Computed values

Calculations on Ti₂NbSi (Cmcm, #63) with r2SCAN meta-GGA (remark: metallic, and in good metals electrons carry most of the heat) yield an electronic thermal conductivity by Wiedemann Franz at 300 K of 18 W/(m K), a bulk over shear modulus of 2.04, a longitudinal sound speed of 6.85 km/s, a transverse sound speed of 3.73 km/s, a mean sound speed of 4.16 km/s, a Debye temperature of 489 K and a minimum lattice thermal conductivity of 1.2 W/(m K). Calculations on TiRh₂Zn (P4/mmm, #123) with r2SCAN meta-GGA (remark: metallic, and in good metals electrons carry most of the heat) yield an electronic thermal conductivity by Wiedemann Franz at 300 K of 40 W/(m K), a bulk over shear modulus of 2.46, a longitudinal sound speed of 5.77 km/s, a transverse sound speed of 2.97 km/s, a mean sound speed of 3.32 km/s, a Debye temperature of 411 K and a minimum lattice thermal conductivity of 1.1 W/(m K). With r2SCAN meta-GGA, we obtain for CaIrPd (Imma, #74) (remark: metallic, and in good metals electrons carry most of the heat) an electronic thermal conductivity by Wiedemann Franz at 300 K of 45 W/(m K), a bulk over shear modulus of 2.29, a longitudinal sound speed of 4.65 km/s, a transverse sound speed of 2.44 km/s, a mean sound speed of 2.73 km/s, a Debye temperature of 309 K and a minimum lattice thermal conductivity of 0.77 W/(m K). With r2SCAN meta-GGA, we obtain for zirconium tin carbide MAX phase (remark: metallic, and in good metals electrons carry most of the heat) an electronic thermal conductivity by Wiedemann Franz at 300 K of 43 W/(m K), a bulk over shear modulus of 1.58, a longitudinal sound speed of 5.92 km/s, a transverse sound speed of 3.47 km/s, a mean sound speed of 3.85 km/s, a Debye temperature of 437 K and a minimum lattice thermal conductivity of 1.0 W/(m K). With r2SCAN meta-GGA, we obtain for CaScNi₂Al₄ (Amm2, #38) (remark: metallic, and in good metals electrons carry most of the heat) an electronic thermal conductivity by Wiedemann Franz at 300 K of 33 W/(m K), a bulk over shear modulus of 1.53, a longitudinal sound speed of 6.56 km/s, a transverse sound speed of 3.88 km/s, a mean sound speed of 4.29 km/s, a Debye temperature of 498 K and a minimum lattice thermal conductivity of 1.2 W/(m K). With r2SCAN meta-GGA, we obtain for Pd₃In (Pm-3m, #221) (remark: metallic, and in good metals electrons carry most of the heat) an electronic thermal conductivity by Wiedemann Franz at 300 K of 74 W/(m K), a bulk over shear modulus of 4.18, a longitudinal sound speed of 4.34 km/s, a transverse sound speed of 1.85 km/s, a mean sound speed of 2.09 km/s, a Debye temperature of 247 K and a minimum lattice thermal conductivity of 0.70 W/(m K). With r2SCAN meta-GGA, we obtain for Sc₃AlO (Cmmm, #65) (remark: metallic, and in good metals electrons carry most of the heat) an electronic thermal conductivity by Wiedemann Franz at 300 K of 17 W/(m K), a bulk over shear modulus of 1.48, a longitudinal sound speed of 7.43 km/s, a transverse sound speed of 4.43 km/s, a mean sound speed of 4.90 km/s, a Debye temperature of 568 K and a minimum lattice thermal conductivity of 1.4 W/(m K). With r2SCAN meta-GGA, we obtain for Pt2Mo-type MoNi₂ (remark: metallic, and in good metals electrons carry most of the heat) an electronic thermal conductivity by Wiedemann Franz at 300 K of 45 W/(m K), a bulk over shear modulus of 2.49, a longitudinal sound speed of 6.33 km/s, a transverse sound speed of 3.24 km/s, a mean sound speed of 3.63 km/s, a Debye temperature of 471 K and a minimum lattice thermal conductivity of 1.4 W/(m K).